Computed values

| Crystal | Space group | Functional | Mean atomic volume [Å³/atom] |
|---|---|---|---|
| niobium oxide diiodide (NbOI2) | C2 | r2SCAN+D3(BJ)-ATM | 27.5 |